DFT results

K2GeTe4 (P21/c) by HSEsol -> unit-cell volume (28 atoms) 1029 Å³